DFT results

r2SCAN+rVV10 gives V2NiTe6 in #12 a B0 of 34 GPa.

PET-OMat-S (machine-learned potential) predicts that AlB3P2As2 in P3m1 has a B0 of 112 GPa.

r2SCAN gives BiZn4Ag8 in #139 a B0 of 95 GPa.

LDA gives GaCsSbH in #156 a B0 of 31 GPa.

PET-OMat-S (machine-learned potential) predicts that ZnAuPtPd2 in #63 has a B0 of 160 GPa.

MACE-MPA-0 (machine-learned potential) predicts that RuZrSr2O6 in #225 has a B0 of 158 GPa.

r2SCAN gives Sc6GeSe5 in #12 a B0 of 84 GPa.

r2SCAN gives Sc4BiTe3 in #194 a B0 of 66 GPa.

r2SCAN predicts that Sn2GaBa3O9 in #164 has a B0 of 151 GPa.

r2SCAN gives Al3HoC3 in #194 a B0 of 170 GPa.

r2SCAN+U predicts that TiMn3Ba4O12 in #166 has a B0 of 136 GPa.

r2SCAN predicts that Sn5GaIn4 in #65 has a B0 of 47 GPa.

PET-OMAD-S (machine-learned potential) predicts that CaAl2S4 in Cccm has a B0 of 40 GPa.

r2SCAN gives CoGe in #194 a B0 of 172 GPa.

r2SCAN predicts that Zn3CoY2 in #8 has a B0 of 71 GPa.

r2SCAN+rVV10 gives ZrYSr2As4 in #10 a B0 of 67 GPa.